Zr2Pd9In (No. 107) by DFT (r2SCAN) -> absorptive part of the interband relative permittivity at 3 eV 18, absorptive part of the interband relative permittivity at 5 eV 7.6
VCrRuGa (F-43m) by DFT (r2SCAN) -> V 3d partial density of states at the Fermi level per eV per V atom 0.70, Cr 3d partial density of states at the Fermi level per eV per Cr atom 0.73, Ru 4d partial density of states at the Fermi level per eV per Ru atom 0.54, Ga 4s partial density of states at the Fermi level per eV per Ga atom 0.046, Ga 4p partial density of states at the Fermi level per eV per Ga atom 0.10
amorphous Ta72Si21Ti7 oxide by r²SCAN+rVV10 (remark: a learned potential made the glass; this method failed its lab check; its conductivities tend to be low) -> Allen-Feldman thermal conductivity at room temperature 0.619 W/m-K, 300 K thermal diffusivity 0.305 mm²/s
chalcopyrite zinc tin phosphide (No. 122), [001] axis strained uniaxially by -0.8% by PET-OMat-S (machine-learned potential) -> wavenumber of the lowest-lying optical phonon at the Brillouin zone centre (negative if imaginary) 81.41 cm-1